Computed values

Compound	Case	Theory	Binding energy of the two layers [J/m²]
Ca2In2S5	two-dimensional crystal, bilayer, 0° twist, S over deeper-lying S	r²SCAN+D3(BJ)	0.264